Calculated properties

r²SCAN gives calcium titanate-type MgAl2O4 a mean Bader basin volume (Mg) of 4.6 Å³, a mean Bader basin volume (Al) of 3.1 Å³ and a mean Bader basin volume (O) of 12.2 Å³. r²SCAN predicts that SrCaMg [I4mm, #107] has a mean Bader basin volume (Sr) of 29.1 Å³, a mean Bader basin volume (Ca) of 30.0 Å³ and a mean Bader basin volume (Mg) of 58.9 Å³. r²SCAN+rVV10 predicts that C5H6ClN3 [P21/c, #14] has a mean Bader basin volume (C) of 8.3 Å³, a mean Bader basin volume (H) of 5.7 Å³, a mean Bader basin volume (N) of 14.8 Å³ and a mean Bader basin volume (Cl) of 30.3 Å³. r²SCAN+rVV10 gives BiRhBr6 [C2, #5] a mean Bader basin volume (Bi) of 22.1 Å³, a mean Bader basin volume (Rh) of 14.7 Å³ and a mean Bader basin volume (Br) of 34.8 Å³.